formula, space group, case, method, remark, mean electron effective mass [m_e]
InGa2AlSb4, I-4, -, SCAN, -, 0.02
Ba2AlSbTe5, Pnma, -, r²SCAN+rVV10, -, 0.51
Sr2Ra2SiGe, "P-4m2, tetragonal", -, HSE, -, 0.16
Sr3Sb2O8, "R-3m, rhombohedral", -, GGA-PBEsol, -, 0.36
Pt2Sn3S8Se2, "P3m1, trigonal", -, r²SCAN+rVV10+SOC, -, 0.49
Np2H2SeS, "P-3m1, trigonal", -, r²SCAN, -, 0.41
Ga2TiF8, "C2/m, monoclinic", -, r²SCAN, doubtful, 3.37
YTl2KCl6, "P21/c, monoclinic", -, r²SCAN+rVV10, -, 1.40
YCl3, "C2/m, monoclinic", -, r²SCAN+rVV10, -, 1.50
K2TlPaTe4, P2/m, -, r²SCAN+rVV10, -, 10.00
SrGeF6, "R-3, rhombohedral", -, r²SCAN, -, 0.65
MnCe2BaS5, "I4/mcm, tetragonal", -, r²SCAN, -, 1.10
(NH4)2SrFe(CN)6, "P21/c, monoclinic", -, r²SCAN+rVV10, -, 7.00
Ag2KCs3P2, "Pm, monoclinic", -, HSE, -, 0.40
Sr3CePu2N6, C2/m, -, r²SCAN, -, 3.00
Ca2BaSb2, "P-3m1, trigonal", -, r²SCAN+rVV10, -, 0.56
AmBrF, "P4/nmm, tetragonal", -, r²SCAN, -, 0.32
InLiRb2Br2Cl4, "P-1, triclinic", -, r²SCAN+D4, -, 0.69
Rb2P3, "Fddd, orthorhombic", -, r²SCAN+rVV10, -, 0.99
Ag2BaSiS3Se, "P1, triclinic", -, LDA, -, 0.23
Ga2Al4SbAs5, "R3, rhombohedral", -, LDA, -, 0.08
Bi3LuO4Cl4, "Amm2, orthorhombic", -, r²SCAN+rVV10, -, 0.36
InO3H3, "R-3, rhombohedral", -, r²SCAN, -, 0.37
MoF6, Pnma, -, r²SCAN+rVV10, -, 16.00
RbRhSe2, R-3m, -, r²SCAN, -, 0.32
CdPtF6, P-31c, -, r²SCAN+rVV10, -, 1.61
KHg2InS4, I222, -, r²SCAN+rVV10, -, 0.30
CuCN, "P6mm, hexagonal", "+2.4% biaxial strain in (11-20), no Poisson relaxation", HSE, doubtful, 0.49
LiGdO2, "R-3m, rhombohedral", -, HSE, -, 0.48
C6H3I3, "P212121, orthorhombic", under an applied pressure of 1.5 GPa, r²SCAN+D3(BJ), doubtful, 1.92
C16H21N3, Cc, -, r²SCAN+rVV10, -, 6.00
C6N6O3, "P21, monoclinic", (001)-plane biaxial strain: +0.75%, PBEsol+D3, doubtful: the cell may not be fully relaxed, 2.85